Compound & Symmetry & Method & Polar double-well depth (upper bound) [meV atom⁻¹] & Energy of the nonpolar reference structure relative to the polar phase [meV atom⁻¹] \\
\hline
BaCaMgSb2 & Cmc21 & r²SCAN+rVV10 & 39.4 & 39.4 \\